First-principles data

## AgCuSb [P4/nmm]
DFT (PBEsol) results
volume of the conventional unit cell: 109.1 Å³
number of atoms in the cell: 6

## NiFe3 [Pmmm]
EAM (force field) results
remark: doubtful: it relaxed to a cell whose proportions differ from the given one's by over 8%
volume of the conventional unit cell: 46.17 Å³
number of formula units Z: 1
volume per atom: 11.54 Å³

## Zr6Ru7Ga16 [Fm-3m]
r2SCAN meta-GGA results
volume of the conventional unit cell: 1871 Å³
number of formula units Z: 4

## Y2ScInN4 [P4mm]
r2SCAN meta-GGA results
volume of the conventional unit cell: 107.7 Å³
number of formula units Z: 1

## Tl2TiF6 [Fm-3m]
r2SCAN+rVV10 results
volume of the conventional unit cell (36 atoms): 603.4 Å³

## RbTlTaSBr5 [Imm2]
DFT (PBEsol) results
volume of the conventional unit cell: 543.7 Å³
number of formula units Z: 2

## MoCo6Ga [P4/mmm]
r2SCAN meta-GGA results
volume of the conventional unit cell: 87.87 Å³
number of atoms in the cell: 8

## L12 TiPt3 [Pm-3m]
DFT (PBEsol) results
volume of the conventional unit cell: 59.30 Å³
number of atoms in the cell: 4

## VRu3 [P63/mmc]
PET-MAD-S 1.6 (machine-learned potential) results
volume of the conventional unit cell (Z = 2): 107.8 Å³

## YLu3Zr2P6 [Amm2]
PET-OMat-S (machine-learned potential) results
volume of the conventional unit cell (Z = 2): 488.6 Å³

## TaB2 [P63/mmc]
r2SCAN-L results
volume of the conventional unit cell: 117.4 Å³
number of atoms in the cell: 12

## W3O8 [P-1]
r2SCAN+U results
volume of the conventional unit cell (11 atoms): 171.1 Å³

## Li4In2Al2Se3S5 [P1]
DFT (PBEsol) results
volume of the conventional unit cell: 356.7 Å³
number of formula units Z: 1

## Al3PAsSb [P3m1]
DFT-LDA results
volume of the conventional unit cell (Z = 1): 141.8 Å³
volume per atom: 23.64 Å³

## Cu2SiS3 [Cmc21]
DFT (PBEsol) results
volume of the conventional unit cell: 409.4 Å³
number of formula units Z: 4

## LaRhP [I41md]
r2SCAN meta-GGA results
volume of the conventional unit cell: 246.6 Å³
number of atoms in the cell: 12